Within r2SCAN+rVV10, amorphous 90.7SiO$_2$–9.3Al$_2$O$_3$ (mol%) (remark: a learned potential made the glass) is found to have a density of 2.30 g/cc.
Within r2SCAN+rVV10, orthorhombic Li$_2$Sr$_3$Bi$_3$ (space group Cmcm) is found to have a density of 6.06 g/cc, a formation energy with respect to competing phases of 96 meV/atom, an E$_{coh}$ of 3.01 eV atom⁻¹ and a density of states at the Fermi level of 0.28 per eV per atom.
Within hybrid DFT (HSE06), monoclinic YLuNb$_2$O$_8$ (space group Cm) is found to have a density of 5.345 g/cc, an average distance from each atom to its closest neighbor of 1.956 Å, a length of lattice vector a of 13.37 Å, a b-axis length of 3.954 Å, a c lattice constant of 7.079 Å and a lattice parameter β (conventional cell) of 106.4 °.
Fe$_{44}$B$_{32}$Co$_{24}$ amorphous alloy was studied in DFT (r2SCAN) (remark: a learned potential made the glass), where its density equals 7.427 g/cc, its mean coordination number ⟨r⟩ equals 12.013, its average distance between bonded atoms equals 2.389 Å and its ΔE$_f$ equals -0.038 eV atom⁻¹.
CoGeNS2 (space group Pmm2) was studied in r2SCAN+rVV10, where its density equals 4.56 g/cc, its formation energy with respect to competing phases equals 146 meV/atom, its E$_{coh}$ equals 4.27 eV atom⁻¹ and its density of states at the Fermi level equals 0.25 per eV per atom.
orthorhombic K$_3$Sr$_5$Sm$_4$AsS$_{11}$ (space group Pmma) was studied in r2SCAN+rVV10, where its density equals 4.11 g/cc and its formation energy with respect to competing phases equals 28 meV/atom.
Sc3Ga3WO12 (space group R3) was studied in hybrid DFT (HSE06), where its density equals 5.786 g/cc, its average distance from each atom to its closest neighbor equals 1.925 Å, its length of lattice vector a equals 9.181 Å, its c lattice constant equals 8.491 Å and its ⟨d$_{NN}$⟩ (Ga site, 6-fold coordination) equals 2.080 Å.
Within r2SCAN+rVV10, amorphous 78.5TiO$_2$–7.5Ta$_2$O$_5$–14ZnO (mol%) (remark: a learned potential made the glass) is found to have a density of 4.832 g/cc, a Young's modulus of elasticity of 120.651 GPa, an average coordination number of the cations of 5.562, an average distance between bonded atoms of 1.956 Å and a ΔE$_f$ of -3.096 eV atom⁻¹.
cubic In$_5$S$_8$ (space group F$\bar{4}$3m) was studied in DFT (r2SCAN), where its density equals 4.44 g/cc.
Within r2SCAN+rVV10, amorphous 84Al$_2$O$_3$–16Y$_2$O$_3$ (mol%) (remark: a learned potential made the glass) is found to have a density of 3.599 g/cc, a Young's modulus of elasticity of 148.306 GPa, an average coordination number of the cations of 4.842, an average distance between bonded atoms of 1.919 Å and a ΔE$_f$ of -3.338 eV atom⁻¹.
trigonal ZrTa$_6$Nb$_2$ (space group P$\bar{3}$m1) was studied in DFT (r2SCAN), where its density equals 13.56 g/cc, its average distance from each atom to its closest neighbor equals 2.835 Å, its length of lattice vector a equals 4.705 Å, its c lattice constant equals 8.701 Å and its ⟨d$_{NN}$⟩ (Zr site, 8-fold coordination) equals 2.931 Å.
CaTiSe2 (space group P-1) was studied in DFT (r2SCAN), where its density equals 4.35 g/cc, its formation energy with respect to competing phases equals 89 meV/atom and its E$_{coh}$ equals 4.67 eV atom⁻¹.
orthorhombic HfWB$_3$ (space group Cmcm) was studied in DFT (r2SCAN), where its density equals 13.08 g/cc, its formation energy with respect to competing phases equals 38 meV/atom, its E$_{coh}$ equals 7.34 eV atom⁻¹ and its density of states at the Fermi level equals 0.20 per eV per atom.
a-Hf$_{0.5}$La$_{0.39}$Si$_{0.11}$O$_{0.775}$N$_{0.687}$ was studied in r2SCAN+rVV10 (remark: a learned potential made the glass), where its density equals 7.638 g/cc, its Young's modulus of elasticity equals 112 GPa, its average coordination number of the cations equals 5.84, its average distance between bonded atoms equals 2.278 Å and its ΔE$_f$ equals -2.68 eV atom⁻¹.
amorphous 87ZnO–13Al$_2$O$_3$ (mol%) was studied in r2SCAN+rVV10 (remark: a learned potential made the glass), where its density equals 4.886 g/cc, its Young's modulus of elasticity equals 97.096 GPa, its average coordination number of the cations equals 4.186, its average distance between bonded atoms equals 1.939 Å and its ΔE$_f$ equals -1.985 eV atom⁻¹.
Sr2SnO4 (space group Cmce) was studied in DFT (r2SCAN), where its density equals 5.71 g/cc.
orthorhombic Mn$_3$CoP$_3$ (space group Pnma) was studied in r2SCAN+rVV10, where its density equals 6.08 g/cc, its formation energy with respect to competing phases equals 63 meV/atom, its E$_{coh}$ equals 4.28 eV atom⁻¹ and its density of states at the Fermi level equals 0.42 per eV per atom.
monoclinic K$_3$Y$_2$LuTe$_6$ (space group C2/m) was studied in DFT (r2SCAN), where its density equals 4.846 g/cc, its average distance from each atom to its closest neighbor equals 3.177 Å, its length of lattice vector a equals 7.737 Å, its b-axis length equals 13.40 Å, its c lattice constant equals 8.566 Å and its lattice parameter β (conventional cell) equals 107.5 °.
Within r2SCAN+U, In2V2O7 (space group C2/m) is found to have a density of 5.02 g/cc and a formation energy with respect to competing phases of 26 meV/atom.
Within DFT (r2SCAN), hexagonal CsCuTe (space group P$\bar{6}$m2) is found to have a density of 5.328 g/cc, an average distance from each atom to its closest neighbor of 3.022 Å, a length of lattice vector a of 4.485 Å, a c lattice constant of 5.799 Å and a ⟨d$_{NN}$⟩ (Cs site, 12-fold coordination) of 3.887 Å.
Within DFT (r2SCAN), orthorhombic NaScHfO$_4$ (space group Pmc2$_1$) is found to have a density of 6.11 g/cc, a formation energy with respect to competing phases of 10 meV/atom and an E$_{coh}$ of 6.66 eV atom⁻¹.
Within DFT (r2SCAN), Gd6C3Cl5 (space group C2/m) is found to have a density of 6.20 g/cc, a formation energy with respect to competing phases of -6 meV/atom, an E$_{coh}$ of 5.43 eV atom⁻¹ and a density of states at the Fermi level of 0.11 per eV per atom.
Within DFT (r2SCAN), monoclinic SrCaSc$_2$As$_2$O$_2$ (space group Pm) is found to have a density of 3.819 g/cc, an average distance from each atom to its closest neighbor of 2.318 Å, a length of lattice vector a of 6.162 Å, a b-axis length of 4.102 Å, a c lattice constant of 6.871 Å and a lattice parameter β (conventional cell) of 90.00 °.
orthorhombic TiNbCo$_2$Cu (space group Cmmm) was studied in DFT (r2SCAN), where its density equals 7.958 g/cc and its average distance from each atom to its closest neighbor equals 2.445 Å.